- orthorhombic Ge₂SSe (Pmc2₁): rev-vdW-DF2 conventional cell volume 178.5 Å³, number of formula units Z 2
- cubic Mg₃S₄Zn (P4̄3m): r2SCAN conventional cell volume 174.4 Å³, number of formula units Z 1
- hexagonal B₂V: PBEsol conventional cell volume (Z = 1) 23.02 Å³
- tetragonal CrS₄Zr₄ (I4/m): PBEsol conventional cell volume 332.4 Å³, number of formula units Z 2
- monoclinic I₄LiY (P2/c): r2SCAN conventional cell volume 481.0 Å³, number of formula units Z 2
- monoclinic As₂Au₂K₃Na (Pm): HSE06 conventional cell volume 227.9 Å³, number of formula units Z 1
- C12H20N2O5 (P-1): r²SCAN+rVV10 conventional cell volume (78 atoms) 609.2 Å³
- monoclinic Ca₃LiO₅Y (C2): r2SCAN conventional cell volume 529.2 Å³, number of atoms in the cell 40, volume per atom 13.23 Å³
- BaSb2O6 (C2/m): MACE-MPA-0+D3(BJ) (machine-learned potential) conventional cell volume (Z = 2) 294.6 Å³
- tetragonal S₃W (P4̄2₁m): MACE-MPA-0+D3(BJ) (machine-learned potential) conventional cell volume 418.6 Å³, number of formula units Z 4
- hexagonal OSeTi₂ (P6̄2m): PBEsol conventional cell volume (12 atoms) 160.4 Å³, volume per atom 13.36 Å³
- hexagonal NiPd (P6̄m2): r2SCAN conventional cell volume 26.12 Å³, number of atoms in the cell 2, volume per atom 13.06 Å³
- rock-salt TiC (Fm-3m): LDA conventional cell volume 77.58 Å³, number of atoms in the cell 8, volume per atom 9.698 Å³
- orthorhombic BaBiCaGe (Pmmm): r²SCAN+SOC conventional cell volume (4 atoms) 127.2 Å³
- tetragonal Al₄Co₃ (I4/mmm): MEAM (force field) (remark: doubtful: it relaxed to a cell whose proportions differ from the given one's by over 8%) conventional cell volume 176.0 Å³, number of formula units Z 2, volume per atom 12.57 Å³
- monoclinic MoReSe₄ (Cm): r²SCAN+D3(BJ) conventional cell volume 244.1 Å³, number of formula units Z 2, volume per atom 20.34 Å³
- rhombohedral Cl₃GeIn (R3c): r2SCAN conventional cell volume (hexagonal axes) 932.7 Å³, number of atoms in the cell 30, volume per atom 31.09 Å³
- orthorhombic N₃ThW (Pnma): r2SCAN conventional cell volume (20 atoms) 250.2 Å³
- CsRbLi2Cd2Te4 (C222): PBEsol conventional cell volume 638.1 Å³, number of atoms in the cell 20
- orthorhombic ordered Hf₀.₇₅Zr₀.₂₅S₂ (Pmm2): SevenNet-l3i5 (machine-learned potential) conventional cell volume (12 atoms) 249.7 Å³, volume per atom 20.81 Å³
- rhombohedral ordered Si₂.₅Ge₀.₅C₂ (R3m): rev-vdW-DF2 conventional cell volume (hexagonal axes, 30 atoms) 377.7 Å³, volume per atom 12.59 Å³
- hexagonal ordered Ta₀.₅Nb₀.₅N (P6̄m2): PET-MAD-S 1.6 (machine-learned potential) conventional cell volume (4 atoms) 43.25 Å³
- AlGaSe2 (Cm): SevenNet-l3i5+D3(BJ) (machine-learned potential) conventional cell volume 596.1 Å³, number of formula units Z 6
- Ge2SiO6 (P42/mnm): r2SCAN conventional cell volume (Z = 2) 158.0 Å³